Computed values

1. tetragonal Al2 Pt9 V1 (space group P4/mmm): r2SCAN with spin–orbit coupling magnetic anisotropy energy 1.3 meV per magnetic atom, spin magnetisation 0.07 T
2. tetragonal Pd14 Pt1 V1 (space group P4/mmm): r2SCAN with spin–orbit coupling magnetic anisotropy energy 0.46 meV per magnetic atom, spin magnetisation 0.09 T
3. Mn6AlSi (space group P4/mmm): r2SCAN with spin–orbit coupling magnetic anisotropy energy 0.14 meV per magnetic atom, magnetic hardness parameter 3.70, bound on the energy product 24 kJ/m³, spin magnetisation 0.35 T
4. MgMn3F8 (space group Pm-3m): r2SCAN with spin–orbit coupling magnetic anisotropy energy 0.0046 meV per magnetic atom
5. monoclinic Fe1 Ga1 Y1 (space group C2/m): r2SCAN with spin–orbit coupling magnetic anisotropy energy 0.15 meV per magnetic atom, magnetic hardness parameter 2.02, bound on the energy product 26 kJ/m³, spin magnetisation 0.36 T